crystal & space group & functional & result \\
\hline
Ac2TeSF2 & P-3m1 & r²SCAN & Ac–F nearest-neighbor distance 2.54 Å; S–F nearest-neighbor distance 3.18 Å; Ac–Te nearest-neighbor distance 3.46 Å \\
Ti2V & P21/m & r²SCAN & Ti–V nearest-neighbor distance 2.65 Å \\
cubic K$_{2}$CaVF$_{6}$ & Fm-3m & r2SCAN+U & V–F nearest-neighbor distance 2.07 Å; Ca–F nearest-neighbor distance 2.20 Å; K–F nearest-neighbor distance 3.02 Å \\
tetragonal Mo$_{2}$Ni & I4/mmm & r²SCAN & d$_{NN}$(Mo–Mo) 2.61 Å; d$_{NN}$(Ni–Ni) 2.61 Å \\
cubic ScCoNiIn & F-43m & r²SCAN & Co–In nearest-neighbor distance 2.71 Å; Sc–Co nearest-neighbor distance 2.71 Å; Sc–Ni nearest-neighbor distance 2.71 Å \\
defect chalcopyrite ZnGa$_{2}$Se$_{4}$ & I-4 & r²SCAN & Ga–Se nearest-neighbor distance 2.42 Å; Zn–Se nearest-neighbor distance 2.47 Å \\
rhombohedral NaLi$_{2}$SbCl$_{6}$ & R3 & r²SCAN & Li–Cl nearest-neighbor distance 2.41 Å; Sb–Cl nearest-neighbor distance 2.58 Å; Na–Cl nearest-neighbor distance 2.80 Å \\
hexagonal Ba$_{2}$La$_{3}$Si$_{7}$ & P-62m & r²SCAN & d$_{NN}$(Si–Si) 2.44 Å; La–Si nearest-neighbor distance 3.14 Å; Ba–Si nearest-neighbor distance 3.49 Å \\
orthorhombic Ag$_{3}$SbSe$_{4}$ & Pmn2$_{1}$ & r2SCAN+rVV10 & Sb–Se nearest-neighbor distance 2.52 Å; Ag–Se nearest-neighbor distance 2.59 Å \\
monoclinic Cs$_{2}$SnAs$_{2}$Se$_{9}$ & P2$_{1}$ & r2SCAN+rVV10 & d$_{NN}$(Se–Se) 2.33 Å; As–Se nearest-neighbor distance 2.34 Å; Sn–Se nearest-neighbor distance 2.68 Å; Cs–Se nearest-neighbor distance 3.58 Å \\
monoclinic Zr$_{3}$Pd$_{2}$Pt & P2$_{1}$/m & r²SCAN & Zr–Pd nearest-neighbor distance 2.76 Å; Zr–Pt nearest-neighbor distance 2.78 Å \\
triclinic NbV$_{5}$(PO$_{4}$)$_{6}$ & P1 & r2SCAN+U & P–O nearest-neighbor distance 1.49 Å; Nb–O nearest-neighbor distance 1.91 Å; V–O nearest-neighbor distance 1.92 Å \\